Simulation summary

crystal & space group & method & volume of the conventional unit cell [Å³] & number of formula units Z \\
\hline
ErZnTl & P6$_{3}$/mmc & r2SCAN & 133.2 & 2 \\